compound  space group  method  result
CrB-type CaSi  Cmcm  PET-OMAD-S (machine-learned potential)  cell volume V 184.0 Å³; number of formula units Z 4; volume per atom 23.00 Å³
ScSiO  R-3m  MACE-MPA-0 (machine-learned potential)  cell volume V (hexagonal axes) 267.5 Å³; number of formula units Z 6
Hg₂Cd₂SeTe₃  Pmm2  hybrid DFT (HSE06)  cell volume V 269.9 Å³; number of formula units Z 1
CuRb₄Si₂O₇  P1̄  DFT (r2SCAN)  cell volume V (Z = 1) 259.1 Å³
AlB₂N₃  Imm2  WC  cell volume V 87.01 Å³; number of formula units Z 2
CuYGe  P6₃/mmc  DFT (r2SCAN)  cell volume V (Z = 2) 114.8 Å³; volume per atom 19.13 Å³
CSe₂  P3̄m1  optB88-vdW  cell volume V 51.85 Å³; number of atoms in the cell 3
CdSe  P3₁21  DFT (LDA)  cell volume V (6 atoms) 140.5 Å³
Al₃₆IrTi₃₆Zr₃₅  R3̄m  DFT (r2SCAN)  cell volume V (hexagonal axes, Z = 3) 5962 Å³; volume per atom 18.40 Å³
L12 PtCo₃  -  optB86b-vdW  cell volume V (4 atoms) 47.76 Å³
Cu2In3GaTe8  F222  DFT (PBEsol)  cell volume V 1725 Å³; number of atoms in the cell 56
NiV₄  Fmmm  SOGGA  cell volume V 246.0 Å³; number of formula units Z 4